Computed values

[r2SCAN meta-GGA] PbYCuS3 in Pnma: main component V_zz of the EFG tensor at Pb = -5.27 ×10²¹ V/m², Pb quadrupolar asymmetry parameter η_Q = 0.49, main component V_zz of the EFG tensor at Y = -1.19 ×10²¹ V/m², Y quadrupolar asymmetry parameter η_Q = 0.46, main component V_zz of the EFG tensor at Cu = -1.52 ×10²¹ V/m², Cu quadrupolar asymmetry parameter η_Q = 0.27
[r2SCAN meta-GGA] tetragonal Sc2ZrPt9 intermetallic in P4/mmm: main component V_zz of the EFG tensor at Sc = 0.10 ×10²¹ V/m², Sc quadrupolar asymmetry parameter η_Q = 0.00, magnitude of the Sc quadrupole coupling constant = 0.517 MHz, maximum scandium nuclear quadrupole resonance (NQR) frequency = 0.111 MHz, main component V_zz of the EFG tensor at Zr = -0.35 ×10²¹ V/m², Zr quadrupolar asymmetry parameter η_Q = 0.00
[r2SCAN+rVV10] rhombohedral strontium nitride (Sr2N) in R-3m: main component V_zz of the EFG tensor at Sr = -0.20 ×10²¹ V/m², Sr quadrupolar asymmetry parameter η_Q = 0.00, magnitude of the Sr quadrupole coupling constant = 1.45 MHz, maximum strontium nuclear quadrupole resonance (NQR) frequency = 0.241 MHz, main component V_zz of the EFG tensor at N = 0.82 ×10²¹ V/m², N quadrupolar asymmetry parameter η_Q = 0.00
[r2SCAN meta-GGA] orthorhombic SrPd2Al10 intermetallic in Cmcm: main component V_zz of the EFG tensor at Sr = -0.86 ×10²¹ V/m², Sr quadrupolar asymmetry parameter η_Q = 0.40, magnitude of the Sr quadrupole coupling constant = 6.36 MHz, maximum strontium nuclear quadrupole resonance (NQR) frequency = 1.05 MHz, main component V_zz of the EFG tensor at Pd = 1.57 ×10²¹ V/m², Pd quadrupolar asymmetry parameter η_Q = 0.83
[r2SCAN meta-GGA] orthorhombic Nb2O(PO4)2 in Cmce: main component V_zz of the EFG tensor at Nb = -19.1 ×10²¹ V/m², Nb quadrupolar asymmetry parameter η_Q = 0.13, magnitude of the Nb quadrupole coupling constant = 148 MHz, maximum niobium nuclear quadrupole resonance (NQR) frequency = 24.5 MHz, main component V_zz of the EFG tensor at P = 3.13 ×10²¹ V/m², P quadrupolar asymmetry parameter η_Q = 0.91
[r2SCAN+rVV10] orthorhombic ScTeBr in Pmmn: main component V_zz of the EFG tensor at Br = -12.1 ×10²¹ V/m², Br quadrupolar asymmetry parameter η_Q = 0.33, magnitude of the Br quadrupole coupling constant = 90.1 MHz, maximum bromine nuclear quadrupole resonance (NQR) frequency = 45.9 MHz
[r2SCAN+rVV10] orthorhombic PaS2I in Pmmn: main component V_zz of the EFG tensor at I = 12.4 ×10²¹ V/m², I quadrupolar asymmetry parameter η_Q = 0.29, magnitude of the I quadrupole coupling constant = 206 MHz, maximum iodine nuclear quadrupole resonance (NQR) frequency = 60.9 MHz
[r2SCAN meta-GGA] orthorhombic lanthanum zirconium sulfide (La2ZrS5) in Pnma: main component V_zz of the EFG tensor at La = 6.96 ×10²¹ V/m², La quadrupolar asymmetry parameter η_Q = 0.31, magnitude of the La quadrupole coupling constant = 34.7 MHz, maximum lanthanum nuclear quadrupole resonance (NQR) frequency = 7.36 MHz, main component V_zz of the EFG tensor at Zr = 5.67 ×10²¹ V/m², Zr quadrupolar asymmetry parameter η_Q = 0.75
[r2SCAN+U] monoclinic FeMoO4F in C2/c: main component V_zz of the EFG tensor at F = 11.8 ×10²¹ V/m², F quadrupolar asymmetry parameter η_Q = 0.14
[r2SCAN meta-GGA] orthorhombic Ta2W5Mo intermetallic in Pbam: main component V_zz of the EFG tensor at Ta = 3.50 ×10²¹ V/m², Ta quadrupolar asymmetry parameter η_Q = 0.71, magnitude of the Ta quadrupole coupling constant = 268 MHz, maximum tantalum nuclear quadrupole resonance (NQR) frequency = 54.5 MHz, main component V_zz of the EFG tensor at Mo = 1.86 ×10²¹ V/m², Mo quadrupolar asymmetry parameter η_Q = 0.72
[r2SCAN meta-GGA] K2Cr2HAsO10 in P32: main component V_zz of the EFG tensor at H = 2.21 ×10²¹ V/m², H quadrupolar asymmetry parameter η_Q = 0.18, magnitude of the H quadrupole coupling constant = 0.153 MHz, maximum hydrogen nuclear quadrupole resonance (NQR) frequency = 0.121 MHz, main component V_zz of the EFG tensor at As = -10.8 ×10²¹ V/m², As quadrupolar asymmetry parameter η_Q = 0.13
[r2SCAN+rVV10] trigonal cesium lanthanum cerium sulfide (Cs2LaCeS4) in P-3m1: main component V_zz of the EFG tensor at Cs = -14.5 ×10²¹ V/m², Cs quadrupolar asymmetry parameter η_Q = 0.00, magnitude of the Cs quadrupole coupling constant = 1.20 MHz, maximum cesium nuclear quadrupole resonance (NQR) frequency = 0.258 MHz, main component V_zz of the EFG tensor at La = 5.91 ×10²¹ V/m², La quadrupolar asymmetry parameter η_Q = 0.00